Computed values

Y4Hf3 (I4/mmm) by PET-OMat-S (machine-learned potential) (remark: without LO-TO splitting) → highest zone-center phonon 118 cm⁻¹
K₆Ti₂O₇ (P2₁/c, No. 14) by HSE06 (remark: without LO-TO splitting) → highest zone-center phonon 833 cm⁻¹